When GeSiO4 (Cmmm) is calculated with PBE, the cell volume V (12 atoms) is 107.2 Å³ and the volume per atom is 8.934 Å³.
When zinc-blende manganese mononitride is calculated with BEEF-vdW, the cell volume V (Z = 4) is 78.18 Å³.
When Pd2Si (Pnma) is calculated with r2SCAN, the cell volume V (Z = 4) is 170.4 Å³.
When TiTaO4 (Pmn21) is calculated with vdW-DF, the cell volume V is 141.2 Å³ and the number of atoms in the cell is 12.